Calculated properties

| crystal | space group | method | result |
|---|---|---|---|
| Heusler GaRu2Ti | Fm-3m, No. 225 | SCAN | unit cell volume 221.1 Å³; number of formula units Z 4 |
| InN4Sc3 | Pm-3m, No. 221 | PET-OMat-S (machine-learned potential) | volume of the unit cell 95.51 Å³; number of atoms in the cell 8 |
| Br4Ca2Cl3Cs3 | I4/mmm, No. 139 | DFT (r2SCAN) | cell volume V 907.7 Å³; number of atoms in the cell 24 |
| Se3Sn5Te2 | C2/m, No. 12 | PET-OMAD-S (machine-learned potential) | unit-cell volume 562.9 Å³; number of atoms in the cell 20 |
| Re2RuSiV2 | Cmmm, No. 65 | DFT (r2SCAN) | unit cell volume 160.0 Å³; number of formula units Z 2; volume per atom 13.33 Å³ |
| HfMo2O5 | C2/m, No. 12 | DFT (r2SCAN) | cell volume 1217 Å³; number of atoms in the cell 96; volume per atom 12.68 Å³ |
| Si3Ge2Sn | I-4m2 | DFT (LDA) | unit-cell volume 270.0 Å³; number of formula units Z 2; volume per atom 22.50 Å³ |
| C3Sn2 | I-4m2, No. 119 | TM | unit cell volume 275.2 Å³; number of atoms in the cell 20; volume per atom 13.76 Å³ |
| LaN2OTa | Fmmm, No. 69 | MACE-MPA-0 (machine-learned potential) | unit cell volume 533.0 Å³; number of formula units Z 8 |
| FLa4N3 | Pm-3m, No. 221 | DFT (r2SCAN) | unit-cell volume (8 atoms) 145.9 Å³ |
| Li3La3Bi4 | I-43d | DFT (r2SCAN) | unit cell volume 1080 Å³; number of formula units Z 4; volume per atom 27.01 Å³ |
| Hg3Se2Te | P3m1 | PET-OMat-S (machine-learned potential) | unit cell volume (6 atoms) 197.1 Å³ |
| Cs16Hg7SnI8Br24 | Cm | hybrid DFT (HSE06) | cell volume (Z = 2) 5265 Å³ |
| Cs2Li2Cd2Te3Se | C2 | r2SCAN-L | conventional cell volume 661.8 Å³; number of formula units Z 2; volume per atom 33.09 Å³ |
| cubic GaN | - | DFT-PBEsol | unit-cell volume 90.92 Å³; number of formula units Z 4 |
| Pd | Fm-3m | DFT-PBE | unit cell volume (4 atoms) 60.92 Å³ |